Simulation summary

cubic AuCaSn [F-43m, cubic] by DFT-r2SCAN -> total magnetic moment 0.00 μB per formula unit
tetragonal Hg2MgMnTe4 [I-42m, tetragonal] by r2SCAN+rVV10 -> magnetic moment 0.00 μB per formula unit